First-principles data

Task: estimate the PET-OMat-S (machine-learned potential) result for LiNaS2Zn [P3m1].
Answer: unit cell volume (5 atoms) 93.73 Å³

Q: What does PBE give for Mg2TlInH6 [P4/mmm]?
A: The volume of the unit cell (Z = 2) is 259.5 Å³ and the volume per atom is 12.98 Å³.